Computed values

Zr2AlC (R-3m, #166), with the lattice vectors of Zr2GaC by LAK -> density of states within about 0.2 eV of the Fermi energy 0.291 states/eV per atom, ⟨vF⟩ 5.854 10⁵ m/s
C14H28Al4B2Br14N4 (P-1, #2) by r2SCAN+rVV10 -> zz component of the B electric-field-gradient tensor in its principal axis system -2.29 ×10²¹ V/m², boron electric field gradient (EFG) asymmetry parameter 0.96, magnitude of CQ(B) 2.25 MHz, frequency of the uppermost B NQR line 1.28 MHz
Nb12MoO33 (P1, #1) by r2SCAN -> incompressibility 170 GPa
α-V2O5, O 1s XPS peak, reference: IrO2, in space group 136 by r2SCAN -> binding energy below the valence band edge 527.92 eV, core-electron binding energy shift (ΔCEBE) -2.08 eV, initial-state contribution to the core-level shift -3.00 eV, core-hole screening contribution to the binding energy shift 0.93 eV
AlNb3(AsO4)6 (R3) by r2SCAN -> ratio of bulk modulus to shear modulus 1.19, speed of longitudinal sound waves 4.73 km/s, transverse sound velocity 2.98 km/s, Debye velocity 3.28 km/s, T_Debye 396 K, κ_min 0.98 W/m-K
In2AlBSb4 (Amm2) by PBEsol+D3(BJ) -> density of states within about 0.2 eV of the Fermi energy 0.061 states/eV per atom
O3-NaRhO2 (R-3m, #166), F dopant on an O site by r2SCAN with HSE06 band edges -> zero-phonon line (ZPL) for hole capture at q = 0 1.80 eV, relaxation energy for hole capture in charge state 0 0.43 eV, mean phonon energy ħω for hole capture at q = 0 45 meV, lower-bound Huang-Rhys factor for capture of a hole by the defect with charge 0 9.4, classical barrier ΔEb for non-radiative hole capture in the 0 charge state 1.11 eV, emission peak energy for radiative hole capture in charge state 0 1.37 eV
Sr5As2P6 (C2/m, #12) by r2SCAN+rVV10 -> average Bader charge of Sr 1.44 e, average Bader charge of As -1.15 e, average Bader charge of P -0.81 e